RbBaAgVSe4 (I-4, no. 82)
functional: MGGAC
mean density of states in a window of roughly ±0.2 eV centred on EF: 0.132 states/eV per atom
spin polarisation in the vicinity of the Fermi level: 98.77 %
maximum local spin moment: 1.209 μB

HfCoGa2 (Cmcm, no. 63), +2% biaxial strain in the (100) plane, other dimensions held
functional: N12
mean density of states in a window of roughly ±0.2 eV centred on EF: 0.468 states/eV per atom

La2Ag3Si (Pmm2), on the lattice of La2Pt3Si
functional: r²SCAN
mean density of states in a window of roughly ±0.2 eV centred on EF: 0.558 states/eV per atom

MoWFe2As4 (Pm, no. 6)
functional: PBEsol
mean density of states in a window of roughly ±0.2 eV centred on EF: 0.568 states/eV per atom
spin polarisation in the vicinity of the Fermi level: -53.44 %
maximum local spin moment: 1.864 μB